According to r²SCAN+rVV10 with HSE06 band edges, the aluminum (111)/single-layer arsenene contact (remark: this method failed a lab check: a barrier's change between two contacts, against spectra) has a Φ_Bn of 0.616 eV and a Φ_Bp of 1.489 eV. At the r²SCAN+rVV10 with HSE06 band edges level, Cmcm ZrSi2(010) on C2/c Li3TaO4(001) (remark: this method failed a lab check: a barrier's change between two metals on one substrate) shows a Φ_Bn of 1.54 eV and a Φ_Bp of 4.62 eV. At the r²SCAN with HSE06 band edges level, ErSi on SiGe(001) (remark: 4f levels left out) shows a Φ_Bn of 0.59 eV and a Φ_Bp of 0.44 eV. At the r²SCAN with HSE06 band edges level, niobium digermanide on a diamond (110) substrate (remark: this method failed its lab check) shows a Φ_Bn of 4.30 eV and a Φ_Bp of 1.00 eV. According to r²SCAN+rVV10 with HSE06 band edges, a cubic titanium nitride (100)/rhombohedral RbLuSe2 (10-14) stack (remark: this method failed a lab check: a barrier's change between two metals on one substrate) has a Φ_Bn of 0.79 eV and a Φ_Bp of 1.87 eV. At the r²SCAN with HSE06 band edges level, titanium nitride on a gallium antimonide (100) substrate (remark: this method failed a lab check: a barrier's change between two contacts on one III–V crystal; this method failed a lab check: a barrier's change between two nitrides or other such compounds on Si or Ge) shows a Φ_Bn of 0.38 eV and a Φ_Bp of 0.16 eV. At the r²SCAN with hybrid band edges level, amorphous Si0.8Al0.2O1.9 on 4H-SiC (remark: a learned potential made the glass; this method failed a lab check: barrier for electrons) shows a CBO (Si0.8Al0.2O1.9 relative to 4H-SiC) of 2.55 eV. According to r²SCAN+rVV10 with HSE06 band edges, the niobium (110)/single-layer tungsten disulfide contact (remark: this method failed a lab check: a barrier's change between two contacts, against spectra) has a Φ_Bn of 0.803 eV and a Φ_Bp of 1.26 eV. According to r²SCAN+rVV10 with HSE06 band edges, a cubic cobalt (111)/hexagonal molybdenum ditelluride (0001) stack, coincidence cell 2 (remark: this method failed a lab check: a barrier's change between two metals on one substrate) has a Φ_Bn of 0.446 eV and a Φ_Bp of 0.763 eV. At the r²SCAN with HSE06 band edges level, VPd2 on an O-terminated diamond (100) substrate (remark: this method failed its lab check) shows a Φ_Bn of 3.06 eV and a Φ_Bp of 2.24 eV. According to r²SCAN+rVV10 with HSE06 band edges, a hexagonal Ti2AlC (0001)/cubic boron nitride (110) stack (remark: this method failed a lab check: a barrier's change between two metals on one substrate) has a Φ_Bn of 3.21 eV and a Φ_Bp of 2.58 eV. According to r²SCAN with HSE06 band edges, titanium on a H-terminated diamond (111) substrate (remark: this method failed its lab check) has a Φ_Bn of 4.57 eV and a Φ_Bp of 0.73 eV. At the r²SCAN with HSE06 band edges level, silver on a gallium phosphide (100) substrate (remark: this method failed a lab check: a barrier's change between two contacts on one III–V crystal; this method failed a lab check: a barrier's change between two nitrides or other such compounds on Si or Ge) shows a Φ_Bn of 1.43 eV and a Φ_Bp of 0.808 eV. Experimentally, Ag on GaP has a Schottky barrier for electrons of 1.2 eV (298 K, chemically prepared surface, photoresponse). At the r²SCAN+rVV10 with HSE06 band edges level, a cubic LaNi2 (110)/trigonal Mg3Nb6O11 (11-20) stack (remark: this method failed a lab check: a barrier's change between two metals on one substrate) shows a Φ_Bn of 0.228 eV and a Φ_Bp of 0.954 eV. According to r²SCAN with hybrid band edges, a-Nb0.8Si0.2O2.4 on a gallium phosphide substrate (remark: a learned potential made the glass; this method failed its lab check) has a CBO (Nb0.8Si0.2O2.4 relative to GaP) of 0.018 eV and a VBO (barrier for holes) of 3.44 eV. According to r²SCAN+rVV10 with HSE06 band edges, a tetragonal diplatinum silicide (112)/cubic strontium oxide (100) stack (remark: this method failed a lab check: a barrier's change between two metals on one substrate) has a Φ_Bn of 3.22 eV and a Φ_Bp of 1.55 eV. At the r²SCAN+rVV10 with HSE06 band edges level, bismuth (0001) in contact with tantalum pentoxide (111) shows a Φ_Bn of 0.96 eV.